Calculated properties

Task: estimate the r2SCAN with spin–orbit coupling result for Ba2SrBi2 (Cmc21) (remark: The undoped crystal's own electrons and holes change the coefficient by 10 μV/K or more up to 10¹⁹ per cm³ at 900 K, and the second set's often at heavier doping and lower temperature too. Those values hang on the gap, and on giving electrons and holes the same relaxation time. r2SCAN usually makes a gap too narrow. HSE06 gives these bands a gap of 0.88 eV).
Answer: intrinsic conductivity normalised by the relaxation time τ at 600 K 0.0024 ×10¹⁸ per Ω m s and intrinsic conductivity normalised by the relaxation time τ at 900 K 0.050 ×10¹⁸ per Ω m s

Task: estimate the r2SCAN+rVV10 result for NiAgCu5 (No. 160) (remark: doubtful: it includes the strain energy of another functional's geometry).
Answer: formation energy from the elements 0.11 eV atom⁻¹

Task: estimate the r²SCAN result for Sc6As2P3Se (No. 12).
Answer: average partial charge on scandium by Bader partitioning 1.69 e, average partial charge on arsenic by Bader partitioning -1.68 e, average partial charge on phosphorus by Bader partitioning -1.80 e and average partial charge on selenium by Bader partitioning -1.39 e

Q: What does HSE06 give for the (100) surface of VNiGe (P21/m) (10.9 Å film)?
A: The density of states within about 0.2 eV of the Fermi energy is 0.452 states/eV per atom.

Q: What does r2SCAN+rVV10 give for Sr2PdSi (No. 160)?
A: The Im ε_inter at ħω = 3 eV is 3.1 and the Im ε_inter at ħω = 5 eV is 3.3.

Task: estimate the GAM result for Ti5Al3 (No. 140) (same cell size and shape as Zr5Al3).
Answer: spin polarization near the Fermi level -2.67 % and largest on-site spin moment 0.423 μB

Task: estimate the GGA-PBEsol result for Cr2SiMoC4 (No. 156) (remark: without LO-TO splitting).
Answer: ω_max(Γ) 783 cm-1

Task: estimate the HSE06+BSE result for BiF3 (Cmcm).
Answer: lowest direct exciton binding energy 0.766 eV and refractive index n at 589 nm with electron-hole interaction 2.047
Experiment gives BiF3 (cubic, Fm-3m) a refractive index of 1.74 (at 589 nm).